Simulation summary

## TiOSe in P213
Meep, on r²SCAN+U with the gap of HSE06 results
wire-grid extinction ratio at 365 nm: 39.4 dB
wire-grid transmittance at 365 nm: 57 %